Crystal  Symmetry  Functional  ρ [g/cm3]
Ba2CuAu3Sb4  P-4m2, tetragonal  r2SCAN+rVV10  9.14